| Compound | Symmetry | System | Functional | Remark | Result | expt. |
|---|---|---|---|---|---|---|
| zinc-blende GaN | F-43m | +4.5% shear strain between [110] and [001] | r²SCAN | - | softest optical mode frequency at q = 0 (negative if unstable) 530.7 cm-1; mean clamped-ion dielectric constant 5.534; n_avg (long-wavelength limit, mean over directions) 2.353 | unstrained GaN (sphalerite, F-43m): refractive index 2.3 (298 K, average between LO phonon and gap (n infinity)); unstrained GaN (zinc blende, F-43m): electronic permittivity 5.35 (single crystal, 300 K) |
| C4H8I4Sn | P-421c, No. 114 | 4.5 GPa | CHGNet 0.3.0+D3(BJ) (machine-learned potential) | without LO-TO splitting | maximum zone-center phonon frequency (no LO-TO splitting) 3084 cm-1 | - |